DFT results

- cubic MoMgSrBaO₆ (F4̄3m, No. 216): r2SCAN+D3(BJ) volume of the unit cell 506.9 Å³, number of atoms in the cell 40
- orthorhombic AuLaO₂ (Pnnm, No. 58): CHGNet 0.3.0 (machine-learned potential) unit cell volume (Z = 2) 145.4 Å³
- tetragonal Pd₉Si₂Sb (P4/mmm, No. 123): r2SCAN meta-GGA volume of the conventional unit cell 178.3 Å³, number of formula units Z 1
- hexagonal CdCaAsH (P6₃mc, No. 186): DFT (PBEsol) conventional cell volume 156.9 Å³, number of atoms in the cell 8
- HfRh (Pm-3m): optB88-vdW unit cell volume (2 atoms) 34.68 Å³
- monoclinic Cu₃K₅O₄ (P2₁, No. 4): r2SCAN+U unit cell volume 489.8 Å³, number of atoms in the cell 24
- orthorhombic calcium scandate (CaSc₂O₄) (Imma, No. 74): r2SCAN meta-GGA unit-cell volume (Z = 4) 369.3 Å³, volume per atom 13.19 Å³
- CaMgNF (I-4m2): PET-MAD-S 1.6 (machine-learned potential) conventional cell volume 213.6 Å³, number of atoms in the cell 16
- rhombohedral TmLiSe₂ (R3̄m, No. 166): SevenNet-l3i5 (machine-learned potential) cell volume V (hexagonal axes) 273.0 Å³, number of atoms in the cell 12
- rhombohedral Li₂PdBa (R3̄m, No. 166): DFT-LDA unit cell volume (hexagonal axes) 273.4 Å³, number of formula units Z 3, volume per atom 22.78 Å³
- orthorhombic TaCa₃N₃ (Cmcm, No. 63): HSE06 hybrid DFT unit cell volume 479.0 Å³, number of atoms in the cell 28
- hexagonal AlNiZr (P6̄2m, No. 189): DFT (PBE) conventional cell volume (9 atoms) 144.7 Å³
- monoclinic GeSi₂O₆ (C2, No. 5): DFT (PBE) conventional cell volume 245.8 Å³, number of formula units Z 2
- rhombohedral AgSr₂O₂Br (R3̄m, No. 166): r2SCAN+rVV10 unit cell volume (hexagonal axes) 410.4 Å³, number of formula units Z 3, volume per atom 22.80 Å³
- cubic DyPbSrSbO₆ (F4̄3m, No. 216): DFT (PBE) volume of the unit cell 596.4 Å³, number of formula units Z 4, volume per atom 14.91 Å³
- δ-tungsten carbide: DFT (PBE) unit cell volume 21.04 Å³, number of formula units Z 1